formula & space group & functional & result \\
\hline
tripotassium vanadate (K$_3$VO$_4$) & I$\bar{4}$2m & PET-MAD-S 1.6 (machine-learned potential) & cell volume V 321.2 Å³; number of atoms in the cell 16 \\
NiRuIr2 & I4/mmm & PBEsol & volume of the unit cell (Z = 2) 104.4 Å³ \\
La$_2$Ru$_2$Zn & Immm & PET-OMat-S (machine-learned potential) & unit cell volume 217.4 Å³; number of atoms in the cell 10 \\
SnSiGe$_2$ & P$\bar{4}$m2 & r2SCAN & conventional cell volume (4 atoms) 99.10 Å³; volume per atom 24.77 Å³ \\